Formula	Symmetry	Case	Functional	W_adh with Al(111) (DFT, r²SCAN) [J m⁻²]	Wetting ratio with the aluminum (111) surface calculated using the r²SCAN meta-GGA	Specific interfacial energy in contact with aluminum (111) using the r2SCAN functional [J m⁻²]
rhombohedral LaKO2	R-3m	partner: Al(111)	r²SCAN	0.13	0.07	1.43